Calculated properties

## NdNiAl [P6̄2m, No. 189]
r²SCAN results
interband contribution to ε_2 at 3 eV: 14
interband contribution to ε_2 at 5 eV: 7.5

## Nb₁₄MoIr [P4/mmm, No. 123]
r²SCAN results
interband contribution to ε_2 at 3 eV: 18
interband contribution to ε_2 at 5 eV: 18

## ScHf₂Zr [R3m, No. 160]
r²SCAN results
interband contribution to ε_2 at 0.5 eV: 79
interband contribution to ε_2 at 0.75 eV: 49
interband contribution to ε_2 at 1 eV: 37
interband contribution to ε_2 at 1.25 eV: 33
interband contribution to ε_2 at 1.5 eV: 24
interband contribution to ε_2 at 2 eV: 19

## Sc₃TiPt₄ [I4/mmm, No. 139]
r²SCAN results
interband contribution to ε_2 at 0.5 eV: 87
interband contribution to ε_2 at 0.75 eV: 29
interband contribution to ε_2 at 1 eV: 22
interband contribution to ε_2 at 1.25 eV: 17
interband contribution to ε_2 at 1.5 eV: 13
interband contribution to ε_2 at 2 eV: 7.3

## SrAg₆Sb₂ [P4/mmm, No. 123]
r²SCAN results
interband contribution to ε_2 at 0.5 eV: 17
interband contribution to ε_2 at 0.75 eV: 17
interband contribution to ε_2 at 1 eV: 23
interband contribution to ε_2 at 1.25 eV: 24
interband contribution to ε_2 at 1.5 eV: 16
interband contribution to ε_2 at 2 eV: 7.7

## Ba6Pt2S [R-3]
r²SCAN results
interband contribution to ε_2 at 3 eV: 4.2
interband contribution to ε_2 at 5 eV: 3.6

## Ca3MgIn [Cmcm]
r²SCAN results
interband contribution to ε_2 at 3 eV: 7.4
interband contribution to ε_2 at 5 eV: 2.2

## HfCuSi [P4/nmm, No. 129]
r²SCAN results
interband contribution to ε_2 at 3 eV: 15
interband contribution to ε_2 at 5 eV: 11

## Pt₂NiGe [I4/mcm, No. 140]
r²SCAN results
interband contribution to ε_2 at 3 eV: 16
interband contribution to ε_2 at 5 eV: 8.6

## CaNiCu [Cm, No. 8]
r²SCAN results
interband contribution to ε_2 at 0.5 eV: 49
interband contribution to ε_2 at 0.75 eV: 28
interband contribution to ε_2 at 1 eV: 24
interband contribution to ε_2 at 1.25 eV: 23
interband contribution to ε_2 at 1.5 eV: 19
interband contribution to ε_2 at 2 eV: 14

## FePt5Cu2 [I4/mmm]
r²SCAN results
interband contribution to ε_2 at 3 eV: 14
interband contribution to ε_2 at 5 eV: 5.1

## Y₆AsP₃S₂ [C2/m, No. 12]
r²SCAN results
interband contribution to ε_2 at 0.5 eV: 3.3
interband contribution to ε_2 at 0.75 eV: 0.95
interband contribution to ε_2 at 1 eV: 0.54
interband contribution to ε_2 at 1.25 eV: 0.57
interband contribution to ε_2 at 1.5 eV: 0.72
interband contribution to ε_2 at 2 eV: 3.0